DFT results

At the r2SCAN+rVV10 level, Ba6Pd2Ge [Fmmm] shows an average volume per atom of 40.6 A^3/atom. At the r2SCAN + SOC level, Be2SnSiP4 [I-4] shows an undoped conductivity σ along lattice vector a divided by scattering time τ at 600 K of 6.3e-05 ×10¹⁸ per Ω m s, an undoped conductivity σ along lattice vector a divided by scattering time τ at 900 K of 0.0055 ×10¹⁸ per Ω m s, an intrinsic σ/τ along c at 600 K of 3.8e-05 ×10¹⁸ per Ω m s and an intrinsic σ/τ along c at 900 K of 0.0033 ×10¹⁸ per Ω m s. At the r²SCAN level, Sc3Pd2Ni [P-3m1] shows a formation enthalpy of -0.77 eV atom⁻¹. According to r²SCAN, YNi2Al3 [P6/mmm] has a lowest zone-center optical phonon frequency (negative if imaginary) of 139.0 cm^-1. According to r²SCAN, LaScAl4 [R-3m] has a zz component of the La electric-field-gradient tensor in its principal axis system of 1.65 ×10²¹ V/m², an asymmetry parameter of the electric field gradient at La of 0.00, a magnitude of the La quadrupole coupling constant of 8.22 MHz, a maximum lanthanum nuclear quadrupole resonance (NQR) frequency of 1.76 MHz, a zz component of the Sc electric-field-gradient tensor in its principal axis system of -0.61 ×10²¹ V/m² and an asymmetry parameter of the electric field gradient at Sc of 0.00. At the r2SCAN+D3(BJ) level, a sheet of W3MoS8 [Pm] (1 layer) shows a cleavage energy of 0.45 J/m². At the r²SCAN level, Lu3AlO6 [Cmc21] shows a C11 of 303 GPa, a C12 of 86.3 GPa, a C13 of 100 GPa, a C22 of 277 GPa, a C23 of 101 GPa and a C33 of 343 GPa. According to PBE0, O on F's site next to a vacancy of Ca in CaF2 [Fm-3m] (remark: O_F–v_Ca(-3) may not be converged; O_F–v_Ca can rearrange into a lower defect) has a (2-/3-) thermodynamic transition level above the valence band edge of 6.63 eV. According to r²SCAN, Sc2FeGa3 [P-1] has a ρλ along the worst axis of 45.5 ×10⁻¹⁶ Ω m². At the r2SCAN+rVV10 level, the (20-1) surface plane of SbSe2 [C2/m] (outermost layer Se, subsurface Se and Sb, from the bulk band edges) shows a VBM depth below vacuum of 5.24 eV. According to r2SCAN+rVV10, K3Ta2BS11 [Cc] has a zz component of the B electric-field-gradient tensor in its principal axis system of 2.25 ×10²¹ V/m², an asymmetry parameter of the electric field gradient at B of 0.26, a magnitude of the B quadrupole coupling constant of 2.20 MHz and a maximum boron nuclear quadrupole resonance (NQR) frequency of 1.11 MHz. At the r²SCAN level, Ca3Pd4Sn2 [C2/m] shows a formation enthalpy of -0.77 eV atom⁻¹.